Calculated properties

rhombohedral CaPdZnAl (R3m) / r²SCAN / Fermi-level DOS projected onto Ca 3d orbitals (per eV per Ca atom) 0.36 / Fermi-level DOS projected onto Pd 4d orbitals (per eV per Pd atom) 0.19 / Fermi-level DOS projected onto Zn 3d orbitals (per eV per Zn atom) 0.010 / Fermi-level DOS projected onto Al 3p orbitals (per eV per Al atom) 0.71
orthorhombic Sc5MgIn6 (Immm) / r²SCAN / Fermi-level DOS projected onto Sc 3d orbitals (per eV per Sc atom) 0.81 / Fermi-level DOS projected onto In 5s orbitals (per eV per In atom) 0.028 / Fermi-level DOS projected onto In 5p orbitals (per eV per In atom) 0.21
tetragonal NbRhGa2 (P4/mmm) / r²SCAN / Fermi-level DOS projected onto Nb 4d orbitals (per eV per Nb atom) 0.65 / Fermi-level DOS projected onto Rh 4d orbitals (per eV per Rh atom) 0.49 / Fermi-level DOS projected onto Ga 4s orbitals (per eV per Ga atom) 0.027 / Fermi-level DOS projected onto Ga 4p orbitals (per eV per Ga atom) 0.15
hexagonal Hf6RhIn2 (P-62m) / r²SCAN / Fermi-level DOS projected onto Hf 5d orbitals (per eV per Hf atom) 1.13 / Fermi-level DOS projected onto Rh 4d orbitals (per eV per Rh atom) 0.34 / Fermi-level DOS projected onto In 5s orbitals (per eV per In atom) 0.020 / Fermi-level DOS projected onto In 5p orbitals (per eV per In atom) 0.22
tetragonal SrPd2Ag4 (I4/mmm) / r²SCAN / Fermi-level DOS projected onto Sr 4d orbitals (per eV per Sr atom) 0.47 / Fermi-level DOS projected onto Pd 4d orbitals (per eV per Pd atom) 0.30 / Fermi-level DOS projected onto Ag 4d orbitals (per eV per Ag atom) 0.040
tetragonal Y2Cu4AlSi3 (P-4m2) / r²SCAN / Fermi-level DOS projected onto Y 4d orbitals (per eV per Y atom) 0.47 / Fermi-level DOS projected onto Cu 3d orbitals (per eV per Cu atom) 0.098 / Fermi-level DOS projected onto Al 3p orbitals (per eV per Al atom) 0.23 / Fermi-level DOS projected onto Si 3p orbitals (per eV per Si atom) 0.31
orthorhombic Zr3Ir4Ge2Si2 (Immm) / r²SCAN / Fermi-level DOS projected onto Zr 4d orbitals (per eV per Zr atom) 0.70 / Fermi-level DOS projected onto Ir 5d orbitals (per eV per Ir atom) 0.61 / Fermi-level DOS projected onto Ge 4s orbitals (per eV per Ge atom) 0.015 / Fermi-level DOS projected onto Ge 4p orbitals (per eV per Ge atom) 0.25 / Fermi-level DOS projected onto Si 3p orbitals (per eV per Si atom) 0.24
tetragonal Ca2YIn9 (P4/mmm) / r²SCAN / Fermi-level DOS projected onto Ca 3d orbitals (per eV per Ca atom) 0.35 / Fermi-level DOS projected onto Y 4d orbitals (per eV per Y atom) 0.66 / Fermi-level DOS projected onto In 5s orbitals (per eV per In atom) 0.11 / Fermi-level DOS projected onto In 5p orbitals (per eV per In atom) 0.30
BaAgGa2Si (Imm2) / r²SCAN / Fermi-level DOS projected onto Ba 5d orbitals (per eV per Ba atom) 0.32 / Fermi-level DOS projected onto Ag 4d orbitals (per eV per Ag atom) 0.063 / Fermi-level DOS projected onto Ga 4s orbitals (per eV per Ga atom) 0.044 / Fermi-level DOS projected onto Ga 4p orbitals (per eV per Ga atom) 0.28 / Fermi-level DOS projected onto Si 3p orbitals (per eV per Si atom) 0.28
rhombohedral Y4RuPd2 (R-3m) / r²SCAN / Fermi-level DOS projected onto Y 4d orbitals (per eV per Y atom) 0.51 / Fermi-level DOS projected onto Ru 4d orbitals (per eV per Ru atom) 0.23 / Fermi-level DOS projected onto Pd 4d orbitals (per eV per Pd atom) 0.13
Sc8Fe2Ag (Imm2) / r²SCAN / Fermi-level DOS projected onto Sc 3d orbitals (per eV per Sc atom) 0.69 / Fermi-level DOS projected onto Fe 3d orbitals (per eV per Fe atom) 0.44 / Fermi-level DOS projected onto Ag 4d orbitals (per eV per Ag atom) 0.033
monoclinic Ba8RhPdAu2 (P2/m) / r²SCAN / Fermi-level DOS projected onto Ba 5d orbitals (per eV per Ba atom) 0.46 / Fermi-level DOS projected onto Rh 4d orbitals (per eV per Rh atom) 0.11 / Fermi-level DOS projected onto Pd 4d orbitals (per eV per Pd atom) 0.038 / Fermi-level DOS projected onto Au 5d orbitals (per eV per Au atom) 0.016
monoclinic CuFeSe4 (P2/m) / r²SCAN / Fermi-level DOS projected onto Cu 3d orbitals (per eV per Cu atom) 0.29 / Fermi-level DOS projected onto Fe 3d orbitals (per eV per Fe atom) 0.44 / Fermi-level DOS projected onto Se 4p orbitals (per eV per Se atom) 0.30
Ti4Pd5Ag (P4/mmm) / r²SCAN / Fermi-level DOS projected onto Ti 3d orbitals (per eV per Ti atom) 1.32 / Fermi-level DOS projected onto Pd 4d orbitals (per eV per Pd atom) 0.31 / Fermi-level DOS projected onto Ag 4d orbitals (per eV per Ag atom) 0.063
La3Sb (Pm-3m) / r2SCAN+rVV10 / Fermi-level DOS projected onto La 5d orbitals (per eV per La atom) 1.17 / Fermi-level DOS projected onto La 4f orbitals (per eV per La atom) 0.14 / Fermi-level DOS projected onto Sb 5s orbitals (per eV per Sb atom) 0.009 / Fermi-level DOS projected onto Sb 5p orbitals (per eV per Sb atom) 0.16
monoclinic Mg2AuZn (P21/m) / r²SCAN / Fermi-level DOS projected onto Au 5d orbitals (per eV per Au atom) 0.039 / Fermi-level DOS projected onto Zn 3d orbitals (per eV per Zn atom) 0.004